Simulation summary

Formula  Space group  System  Method  Remark  Substitution energy [eV]
Ta3V7Ge6  P-62m  In substituting for Ge (next to 2 Ge, 2 Ta and 7 V), 1 in 12  DFT (r2SCAN)  -  1.89
tetragonal Hf-Zr-Zn compound HfZr4Zn3  P4/mmm, no. 123  substitutional tantalum on the zirconium site (TaZr) (next to 4 Hf, 4 Zn and 4 Zr), 1 in 16  DFT (PBEsol)  -  0.63
CuSbS  Pnma  Bi substituting for Sb, 1 in 8  hybrid DFT (HSE06)  doubtful: it includes the strain energy of another functional's geometry  0.19
tetragonal Fe-Au-Zn compound FeAuZn  P4/nmm, no. 129  substitutional aluminum on the iron site (AlFe), 1 in 8  DFT (PBEsol)  -  -0.60
orthorhombic ordered In0.5Al0.5S  Ima2, no. 46  substitutional zinc on the aluminum site (ZnAl), 1 in 8  DFT (r2SCAN)  -  1.58
tetragonal Mg3BN3  P4/mmm, no. 123  substitutional lithium on the magnesium site (LiMg) (4-fold site), 1 in 24  optB86b-vdW  doubtful: it includes the strain energy of another functional's geometry  1.48
triclinic Zn-In-Ga compound ZnIn4Ga5  P1, no. 1  substitutional germanium on the gallium site (GeGa) (site 2 of 5), 1 in 15  DFT (r2SCAN)  doubtful  0.23
monoclinic lead sulfide PbS  P2_1/m, no. 11  substitutional tin on the lead site (SnPb) (6-fold site), 1 in 16  DFT (r2SCAN)  -  0.37